DFT results

* orthorhombic Ni3Fe2Y (space group Cmmm): r2SCAN volume 14.0 Å³ per atom